First-principles data

- Zr6GeSb2 (P-62m, #189), P-62m-ordered, unlike-pair fraction 42%: AM05 (remark: doubtful: it includes the strain energy of another functional's geometry) energy difference ΔE with respect to the P-62m arrangement having 50% dissimilar-atom pairs 77.23 meV per atom